Simulation summary

Compound; Symmetry; System; Method; Remark; Result; expt.
Fe3IrSc2; P63/mmc, #194; -; r2SCAN; -; "shear elastic modulus 73.9 GPa; Young's modulus 186 GPa; Poisson's ratio (μ) 0.26; density 8.19 g cm⁻³; bulk modulus −V(∂P/∂V) 128 GPa; universal elastic anisotropy (AU) 0.05"; -
NiTiZr; P4/nmm, #129; -; r2SCAN; -; "avg. Bader charge (Zr) 1.19 e; avg. Bader charge (Ti) 1.14 e; avg. Bader charge (Ni) -2.33 e"; -
LaAuGa2Al4; P4/mmm; -; r2SCAN; -; "stiffness matrix element C33 150.0 GPa; stiffness matrix element C44 62.45 GPa; VRH Poisson's ratio 0.283; longitudinal wave velocity of the polycrystalline aggregate 4.947 km/s; vt (polycrystal) 2.723 km/s; Debye temperature (elastic) 335.4 K"; -
W6TcSi2; I4/mmm; -; r2SCAN; -; B0 294 GPa; -
GaMgPd2; Cmcm, #63; -; r2SCAN; -; "size of the Pd NMR quadrupolar coupling CQ 19.1 MHz; max. NQR freq. (Pd) 5.56 MHz; EFG Vzz (Ga) 1.25 ×10²¹ V/m²; EFG asymmetry parameter η at the Ga site 0.44; size of the Ga NMR quadrupolar coupling CQ 5.17 MHz; max. NQR freq. (Ga) 2.67 MHz"; -
monoclinic germanium phosphide; -; -; HSE06 + SOC; -; "intrinsic Seebeck coefficient at 600 K with DOS scattering 281 uV/K; intrinsic Seebeck coefficient at 900 K with DOS scattering 330 uV/K"; -
tetragonal lanthanum niobate; -; lanthanum-on-niobium antisite defect; r2SCAN with HSE06 band edges; further charges may be stable; "acceptor level (0/1-) above Ev 1.30 eV; acceptor level (0/1-) below Ec 4.48 eV"; -
Pd2Rh3V3; Pmmm, #47; -; r2SCAN; -; "Drude plasma frequency 3.31 eV; RMS Fermi velocity 2.76 ×10⁵ m/s; ρ0λ product 13.7 ×10⁻¹⁶ Ω m²; ħω_p,min 2.91 eV; maximum Drude plasma frequency 3.52 eV; electrical resistivity times electron mean free path (ρ·λ) for transport along the best axis 12.3 ×10⁻¹⁶ Ω m²"; -
Br8K3Li3Mg; R-3m, #166; -; r2SCAN+rVV10 shifted to the HSE06 gap; -; "long-wavelength limit of the optical refractive index n∞ 1.71; high-frequency relative permittivity 2.94; n(589 nm) 1.74; birefringence in the long-wavelength limit 0.008; optical birefringence at 589 nm 0.009; Abbe's number 38"; -
MgMnO8Se2; I-4m2, #119; -; r2SCAN+U; -; "E_hull 98 meV/atom; density 4.27 g cm⁻³"; -
Pb2S3SeSn2; Pm, #6; germanium dopant on a tin site (next to 4 S and 2 Se), 1 in every 8 substituted; HLE17; -; "calculated largest energy gap near the Fermi level 0.663 eV; calculated HOMO-LUMO gap 0.663 eV"; -
zirconium dioxide; P42/nmc, #137; (100) plane strained biaxially by -2%; r2SCAN; -; "lowest optical-branch frequency at the BZ center (negative for an imaginary mode) 82.54 1/cm; isotropic average of the lattice thermal conductivity tensor at room temperature 6.760 W/m·K; phonon thermal conductivity perpendicular to the c-axis at room temperature 7.655 W/m·K; lattice thermal conductivity κL along c at room temperature 4.970 W/m·K; κl,avg (300 K, no isotope scattering) 6.789 W/m·K"; "unstrained ZrO2 (P42/nmc): thermal conductivity = 2.3 W/(m K) (TZP ceramic); unstrained ZrO2 (tetragonal (Y-TZP), P42/nmc): thermal conductivity = 3 W/(m K) (ceramic, yttria-stabilised)"